Simulation summary

When Ag2ZnSiSeS3 (space group P1) is calculated with DFT (PBEsol), the direction-averaged optical dielectric constant is 7.339 and the long-wavelength index of refraction (isotropic average) is 2.709.
When BeZnSeTe (space group R3m) (+4.5% uniaxial strain along [1-100]) is calculated with DFT (PBEsol) (remark: doubtful), the direction-averaged optical dielectric constant is 7.618 and the long-wavelength index of refraction (isotropic average) is 2.760.
We ran HLE16 on KSrHgP (space group F-43m) and found that its direction-averaged optical dielectric constant is 11.21, its long-wavelength index of refraction (isotropic average) is 3.349 and its birefringence n∥ − n⊥ relative to the optic axis is 0.000.
We ran DFT (PBEsol) on Al6As5Sb (space group P-4m2) (remark: doubtful) and found that its direction-averaged optical dielectric constant is 10.15, its average κL at room temperature is 33.61 W/m-K, its 300 K lattice thermal conductivity (LTC) transverse to the c axis is 38.86 W/m-K, its c-axis lattice thermal conductivity at room temperature is 23.11 W/m-K, its isotopically pure lattice thermal conductivity κ_pure at room temperature, averaged over x, y and z is 33.82 W/m-K and its long-wavelength index of refraction (isotropic average) is 3.186.